Simulation summary

| Compound | Space group | Theory | Remark | Result |
|---|---|---|---|---|
| Ta2VRu | Fm-3m, cubic | DFT-r2SCAN | - | cell volume 249.6 Å³; number of formula units Z 4 |
| Sc3GaC | Pm-3m | PET-OMAD-S (machine-learned potential) | - | cell volume (5 atoms) 87.05 Å³ |
| MgCd3Te2Se2 | Cmm2 | DFT-r2SCAN | - | cell volume 502.4 Å³; number of atoms in the cell 16 |
| NaLi2Bi | P6_3/mmc, hexagonal | DFT-PBE | - | cell volume 200.7 Å³; number of atoms in the cell 8 |
| Mg3BeN2O | P4/mmm, tetragonal | MS1 | - | cell volume 71.63 Å³; number of atoms in the cell 7; volume per atom 10.23 Å³ |
| RbZn4P3 | R-3m, rhombohedral | DFT-PBEsol | - | cell volume (hexagonal axes) 478.9 Å³; number of formula units Z 3; volume per atom 19.95 Å³ |
| LaIrGe2Sn | I4mm | DFT-r2SCAN | - | cell volume 217.2 Å³; number of formula units Z 2 |
| Ru2NbN3 | P-3m1 | SevenNet-0 (machine-learned potential) | doubtful: it relaxed to a cell whose proportions differ from the given one's by over 8% | cell volume (6 atoms) 68.00 Å³; volume per atom 11.33 Å³ |
| CsLiSnCl6 | P312 | r2SCAN+rVV10 | - | cell volume 281.2 Å³; number of formula units Z 1 |
| VMoF6 | P4/mmm | DFT-r2SCAN | doubtful: two programs disagree under PBEsol | cell volume (8 atoms) 126.6 Å³ |
| C15 YCo2 | - | DFT-r2SCAN | - | cell volume 369.1 Å³; number of atoms in the cell 24 |
| ZrCoGe2 | P4/nmm, tetragonal | DFT (LDA) | - | cell volume 122.1 Å³; number of formula units Z 2 |
| C8H5F3N2 | P32 | r2SCAN+rVV10 | - | cell volume (54 atoms) 553.0 Å³; volume per atom 10.24 Å³ |
| InGaBAs3 | P3m1, trigonal | DFT-PBEsol | - | cell volume 128.0 Å³; number of formula units Z 1; volume per atom 21.33 Å³ |
| KSrZrBiO6 | F-43m | SevenNet-0 (machine-learned potential) | - | cell volume (Z = 4) 597.7 Å³ |
| Hg2SnGeP4 | I-4, tetragonal | DFT-HSE06 | - | cell volume (16 atoms) 381.3 Å³; volume per atom 23.83 Å³ |
| Be3Hg2Se3Te2 | Cm | PET-OMat-S (machine-learned potential) | - | cell volume 481.1 Å³; number of atoms in the cell 20 |
| LaRe2Si2 | Imma | DFT-r2SCAN | - | cell volume 370.4 Å³; number of atoms in the cell 20; volume per atom 18.52 Å³ |
| Ag3Al | Pmmn, orthorhombic | DFT (LDA) | - | cell volume (Z = 2) 126.1 Å³ |
| W2MoO9 | Cmmm, orthorhombic | DFT-PBEsol | - | cell volume 357.7 Å³; number of formula units Z 2 |
| Ba2Ca3O5 | C2/m, monoclinic | DFT-r2SCAN | - | cell volume 1318 Å³; number of formula units Z 8; volume per atom 16.48 Å³ |
| scheelite-type CaMoO4 | I4_1/a, tetragonal | PET-MAD-S 1.6 (machine-learned potential) | - | cell volume 311.6 Å³; number of atoms in the cell 24 |
| Zr3Ag3Cu2 | P-62m, hexagonal | PET-OMAD-S (machine-learned potential) | - | cell volume (Z = 1) 140.7 Å³; volume per atom 17.58 Å³ |
| Sn4CGe3 | P3m1, trigonal | DFT-PBEsol | - | cell volume 200.7 Å³; number of atoms in the cell 8 |
| Cs5AgO2Te | P4/mmm, tetragonal | r2SCAN+D4 | - | cell volume (9 atoms) 349.3 Å³; volume per atom 38.81 Å³ |
| rock-salt ZrC | - | MACE-MPA-0 (machine-learned potential) | - | cell volume 105.8 Å³; number of formula units Z 4 |
| Li9Rh4Cd2In5 | R3m, rhombohedral | r2SCAN+rVV10 | - | cell volume (hexagonal axes, 60 atoms) 979.8 Å³; volume per atom 16.33 Å³ |
| CaCuP | P6_3/mmc, hexagonal | DFT-r2SCAN | - | cell volume 110.0 Å³; number of atoms in the cell 6 |
| α-Si3N4 | P31c, trigonal | DFT-PBEsol | - | cell volume 294.6 Å³; number of atoms in the cell 28 |
| V5W2 | R-3m, rhombohedral | PET-MAD-S 1.6 (machine-learned potential) | - | cell volume (hexagonal axes) 299.2 Å³; number of formula units Z 3 |
| HfTaGaC | P6_3mc, hexagonal | DFT-r2SCAN | - | cell volume 120.3 Å³; number of formula units Z 2; volume per atom 15.04 Å³ |
| Sr2Ir2GaSi | P4mm, tetragonal | PET-MAD-S 1.6 (machine-learned potential) | - | cell volume 140.3 Å³; number of formula units Z 1 |